First-principles data

Sc2ZrSn intermetallic in P4/mmm, no. 123 was studied in r2SCAN (remark: metallic, and in good metals electrons carry most of the heat), where its bulk over shear modulus equals 1.86, its longitudinal sound speed equals 4.94 km/s, its transverse sound speed equals 2.77 km/s, its mean sound speed equals 3.08 km/s, its Debye temperature equals 324 K and its minimum lattice thermal conductivity equals 0.73 W/(m K).
MgZr2Pd2 intermetallic in P4_2/mnm, no. 136 was studied in r2SCAN (remark: metallic, and in good metals electrons carry most of the heat), where its bulk over shear modulus equals 3.12, its longitudinal sound speed equals 4.92 km/s, its transverse sound speed equals 2.33 km/s, its mean sound speed equals 2.62 km/s, its Debye temperature equals 291 K and its minimum lattice thermal conductivity equals 0.74 W/(m K).